Simulation summary

| Formula | Space group | Functional | Isochoric heat capacity (50 K) [J/(mol K)] | Isochoric heat capacity (100 K) [J/(mol K)] | Isochoric heat capacity (200 K) [J/(mol K)] | Isochoric heat capacity (298 K) [J/(mol K)] | Isochoric heat capacity (600 K) [J/(mol K)] | Isochoric heat capacity (1000 K) [J/(mol K)] | experiment |
|---|---|---|---|---|---|---|---|---|---|
| CeLa2Cs2S6 | C2/m | r2SCAN+rVV10 | 99 | 185 | 244 | 260 | 271 | 273 | - |
| pre-perovskite lead titanium oxide (PbTiO3) | I4/m | r2SCAN meta-GGA | 23.5 | 48.5 | 82.0 | 99.5 | 116.5 | 121.5 | PbTiO3 (macedonite, P4mm): heat capacity 104.4 J/(mol K) (298.15 K) |
| MgNa2SiO4 | Pna2_1 | r2SCAN meta-GGA | 21.6 | 60.8 | 114.4 | 144.0 | 180.0 | 192.0 | - |
| Be2BaN2 | I4/mcm | r2SCAN meta-GGA | 16.5 | 34.5 | 59.5 | 79.5 | 108.0 | 118.0 | - |
| Cu2CdSiTe2Se2 | Fmm2 | r2SCAN+rVV10 | 78.4 | 136.8 | 176.8 | 188.0 | 196.8 | 198.4 | - |
| MnMgF4 | P2_1/c | r2SCAN+U | 18.6 | 56.4 | 105.6 | 126.0 | 142.8 | 147.0 | - |
| MgSrBaTeO6 | F-43m | r2SCAN meta-GGA | 38 | 92 | 161 | 197 | 233 | 243 | - |
| Bi2FeO7Se2Cl3 | P2_1/m | r2SCAN+U+rVV10 | 81 | 168 | 264 | 308 | 354 | 366 | - |
| Th2B2C3 | Pnnm | r2SCAN meta-GGA | 25.2 | 53.2 | 96.6 | 121.8 | 154.0 | 165.9 | - |
| AsF5 | P63/mmc | r2SCAN+rVV10 | 44.4 | 64.8 | 94.2 | 113.4 | 137.4 | 144.6 | - |
| Al2Ru3La5 | I2_13 | r2SCAN meta-GGA | 122 | 191 | 230 | 240 | 247 | 249 | - |
| BaLa2O4 | Cmcm | r2SCAN meta-GGA | 40.6 | 88.9 | 137.9 | 155.4 | 169.4 | 172.9 | - |
| GaAgSeS | Cc | r2SCAN meta-GGA | 36.8 | 63.6 | 86.4 | 93.2 | 98.0 | 99.2 | - |
| ZrTiS4 | P2/m | r2SCAN+rVV10 | 27.6 | 71.4 | 118.8 | 134.4 | 145.8 | 148.2 | - |
| SnB5O7F3 | Cmc2_1 | r2SCAN meta-GGA | 46 | 93 | 165 | 222 | 323 | 366 | - |
| Hf2CN4 | P-3m1 | r2SCAN meta-GGA | 21.7 | 56.0 | 95.2 | 119.0 | 150.5 | 163.1 | - |
| Gd3SbO7 | Cmcm | r2SCAN meta-GGA | 43 | 100 | 178 | 218 | 257 | 267 | - |
| GaCrSe3 | Cmc21 | r2SCAN+rVV10 | 34.5 | 76.0 | 108.0 | 116.5 | 122.5 | 124.0 | - |
| Cs2HfI6 | Fm-3m | r2SCAN+rVV10 | 159.3 | 201.6 | 217.8 | 221.4 | 224.1 | 224.1 | - |
| potassium beryllium fluoroborate (KBe2(BO3)F2) | R-3c | r2SCAN meta-GGA | 28.8 | 61.2 | 106.2 | 138.6 | 189.9 | 209.7 | - |
| CoCu2SiO5 | C2/m | r2SCAN+U | 24.3 | 68.4 | 128.7 | 163.8 | 203.4 | 216.0 | - |
| Zn2(AsO4)(OH) | P-1 | r2SCAN meta-GGA | 28.8 | 69.3 | 124.2 | 155.7 | 195.3 | 208.8 | - |
| hcp ruthenium metal (Ru) | - | r2SCAN meta-GGA | 3.4 | 13.3 | 21.0 | 23.1 | 24.5 | 24.8 | heat capacity 24.1 J/(mol K) (hcp, at 0 or 20 C, source inconsistent) |
| C4H12O14P2Zn | P-1 | r2SCAN+rVV10 | 76 | 165 | 287 | 376 | 561 | 673 | - |